First-principles data

r2SCAN+rVV10 shifted to the HSE06 gap predicts that monoclinic CCPS (CuCrP2S6) (P21/c) has a refractive index n (λ → ∞) of 2.67, an electronic part of the relative permittivity (εel) of 7.13, a n(589 nm) of 2.96, an optical birefringence (λ → ∞) of 0.438, a birefringence at 589 nm of 0.585 and a photon energy at which the direct absorption coefficient reaches 1 μm⁻¹ of 2.37 eV.
r2SCAN+rVV10 shifted to the HSE06 gap predicts that orthorhombic TlHg3As2Cl3 (Pbcm) has a refractive index n (λ → ∞) of 2.64, an electronic part of the relative permittivity (εel) of 6.98, a n(589 nm) of 2.99, an optical birefringence (λ → ∞) of 0.020, a birefringence at 589 nm of 0.102 and a photon energy at which the direct absorption coefficient reaches 1 μm⁻¹ of 2.25 eV.